Computed values

| formula | symmetry | theory | optical dielectric constant calculated with r2SCAN | lab value |
|---|---|---|---|---|
| O2Ti | P-3m1 | r2SCAN | 5.07 | O2Ti (rutile, P42/mnm): electronic permittivity = 7.37 (weighted mean over directions) |